r2SCAN+U+rVV10 run on TiSCl (P1, No. 1) finished: cell volume V = 129.7 Å³, number of atoms in the cell = 6
r2SCAN+rVV10 run on Ca2RuCl6 (C2/m) finished: volume of the conventional unit cell = 438.5 Å³, number of formula units Z = 2